Simulation summary

| Formula | Symmetry | Method | Tuned amount of Fock exchange in the short range [%] | Spatial spread of the Wannier orbital on which the hybrid functional is tuned [Å²] |
|---|---|---|---|---|
| rhombohedral LaGaO3 | R-3c | an optimally tuned hybrid (PBE-based) | 24.3 | 1.37 |